{"formula": "GeSbS", "sg": "Pnna, orthorhombic", "xc": "r²SCAN+rVV10", "rate of change of the band gap with pressure [meV/GPa]": -154, "calculated ∂E_g/∂(ln V) [eV]": 2.45, "calculated derivative of the smallest direct gap with respect to ln V [eV]": 2.74, "bulk modulus under hydrostatic loading [GPa]": 15.9}
{"formula": "Na2LiSb", "sg": "P63/mmc", "xc": "r²SCAN+rVV10", "rate of change of the band gap with pressure [meV/GPa]": 120, "calculated ∂E_g/∂(ln V) [eV]": -2.95, "calculated derivative of the smallest direct gap with respect to ln V [eV]": -2.95, "bulk modulus under hydrostatic loading [GPa]": 24.6}
{"formula": "C16H20MnN8O6", "sg": "P-1, triclinic", "xc": "r²SCAN+rVV10", "rate of change of the band gap with pressure [meV/GPa]": 59.7, "calculated ∂E_g/∂(ln V) [eV]": -0.97, "calculated derivative of the smallest direct gap with respect to ln V [eV]": -0.84, "logarithmic derivative of the magnetic moment with respect to volume": -0.03, "bulk modulus under hydrostatic loading [GPa]": 16.2}
{"formula": "KNaTiO3", "sg": "C2/c, monoclinic", "xc": "r2SCAN", "rate of change of the band gap with pressure [meV/GPa]": 24.7, "calculated ∂E_g/∂(ln V) [eV]": -1.57, "calculated derivative of the smallest direct gap with respect to ln V [eV]": -1.05, "bulk modulus under hydrostatic loading [GPa]": 63.4}